DFT (PBE) gives γ-TiCu (P4/nmm, tetragonal) a volume of the unit cell (4 atoms) of 57.93 Å³.

r2SCAN meta-GGA predicts that orthorhombic CdTeO4 (Pbcn, orthorhombic) has a volume of the unit cell of 316.6 Å³, a number of formula units Z of 4 and a volume per atom of 13.19 Å³.

DFT-LDA predicts that AgCu2Al2 (P3m1) has a volume of the unit cell (Z = 1) of 72.67 Å³.

r2SCAN meta-GGA gives monoclinic TlSc5S8 (C2/m, monoclinic) a volume of the unit cell of 630.6 Å³ and a number of formula units Z of 2.

r2SCAN meta-GGA predicts that tetragonal In8N7Sb (P-4m2, tetragonal) has a volume of the unit cell (Z = 1) of 278.5 Å³ and a volume per atom of 17.40 Å³.

HISS predicts that MoAl5 (R32) has a volume of the unit cell (hexagonal axes, Z = 3) of 270.1 Å³ and a volume per atom of 15.00 Å³.

DFT (PBE) gives trigonal MgSiN2 (P3m1, trigonal) a volume of the unit cell (Z = 1) of 44.38 Å³ and a volume per atom of 11.09 Å³.

r2SCAN meta-GGA predicts that tetragonal PbLa2Te4 (I-42d, tetragonal) has a volume of the unit cell of 935.2 Å³ and a number of formula units Z of 4.

r2SCAN meta-GGA predicts that rhombohedral RbBaTiNbO6 (R3m, rhombohedral) has a volume of the unit cell (hexagonal axes, 30 atoms) of 401.1 Å³.

rVV10 predicts that trigonal IrSF (P3m1, trigonal) has a volume of the unit cell of 47.53 Å³, a number of atoms in the cell of 3 and a volume per atom of 15.84 Å³.

r2SCAN+rVV10 gives CaSiP2 (I-42d) a volume of the unit cell (16 atoms) of 341.1 Å³.

r2SCAN+D3(BJ)-ATM predicts that tetragonal MgY2Sc (P4mm, tetragonal) has a volume of the unit cell (Z = 1) of 112.1 Å³.

r2SCAN meta-GGA gives triclinic K2Pb4Si8O21 (P-1, triclinic) a volume of the unit cell (Z = 1) of 527.1 Å³ and a volume per atom of 15.06 Å³.

SOGGA11 gives monoclinic Ga2InNAs2 (Cm, monoclinic) a volume of the unit cell (12 atoms) of 238.5 Å³ and a volume per atom of 19.88 Å³.

DFT-LDA predicts that orthorhombic MoVS4 (Pmma, orthorhombic) has a volume of the unit cell of 196.1 Å³ and a number of atoms in the cell of 12.

r2SCAN meta-GGA predicts that orthorhombic RhSn2 (Fddd, orthorhombic) has a volume of the unit cell of 965.9 Å³, a number of atoms in the cell of 48 and a volume per atom of 20.12 Å³.